{"compound": "A15 Nb3Ge", "space_group": "Pm-3n", "system": "Ni substituting for Ge, 1 in 8", "method": "HISS", "density of states within about 0.4 eV of the Fermi level [states/eV per atom]": 0.774}
{"compound": "Pt₂CoW", "space_group": "#139", "system": "spins antiparallel between neighbouring (001) planes", "method": "SOGGA11", "density of states within about 0.4 eV of the Fermi level [states/eV per atom]": 1.138, "largest spin moment on one atom [μB]": 0.000}